compound  space group  method  remark  result
Zn₂GdGe₂  I4/mmm  PBEsol  another spin order may be lower  net moment per formula unit 6.95 μB
FeS₂O₈  C2/m  r²SCAN+U+rVV10  -  total spin moment 6.00 μB per formula unit
ReScCaSrO₆  F-43m  PBEsol  another spin order may be lower  total magnetic moment 0.67 μB per formula unit
Ru2CuAl3  P-3m1  r²SCAN  -  total magnetic moment 0.00 μB/formula unit
AlLaRbF₇  P2₁  r²SCANh  -  total spin moment 0.00 μB/formula unit
AlMn₃V₂  Cmmm  rVV10  doubtful  total spin moment 2.03 μB/formula unit
In₃Sr₇O₂  I4/mmm  r²SCAN  -  total spin moment per formula unit 0.00 μB
MnSr₂O₃S  P4/nmm  r²SCAN  -  magnetic moment 0.00 μB/formula unit
Pd₃Rb₂Se₄  Fmmm  r²SCAN+rVV10  -  M_tot 0.00 μB per formula unit
Zn₄CsAs₃  P-43m  r²SCAN  -  net moment 0.00 μB/formula unit
Sc3MnIn2  P4/mmm  WC  another spin order may be lower  M_tot 0.88 μB per formula unit
CsAuI₄O₁₂  P1  PBEsol  -  total magnetic moment 0.00 μB/formula unit
MoSr₃O₆  R-3  r²SCAN  -  magnetic moment 0.00 μB/formula unit
GaIn₂Hf₃  I4mm  r²SCAN  -  magnetic moment per formula unit 0.00 μB
Mn₂Ge  Fm-3m  r²SCAN  -  net magnetic moment 0.00 μB/formula unit
Ni₂Co₃IrRu₂  Pmmm  r²SCAN+rVV10  another spin order may be lower  total magnetic moment per formula unit 8.86 μ_B
cubic double perovskite BiNaRb₂F₆  -  r²SCAN+rVV10  -  magnetic moment 0.00 μB/formula unit
TiAlTe₃Cl  Pm  r²SCAN+D4  -  total spin moment per formula unit 0.00 μB
Ba3Pt2Bi2I  R-3m  r²SCAN+rVV10  -  net moment 0.00 μB/formula unit
TaBi₄O₈Cl  P4/mmm  r²SCAN  -  total spin moment 0.00 μB per formula unit
NaFe4Pt2  P42/mnm  r²SCAN  -  total magnetic moment 12.80 μB per formula unit
GeMoO2  P2/c  r²SCAN+U  -  total spin moment 0.00 μB/formula unit
VNaN₂  R-3m  PBE  -  M_tot 0.00 μB per formula unit
Al₄Cr  I4/m  BLYP  -  total magnetic moment per formula unit 0.49 μB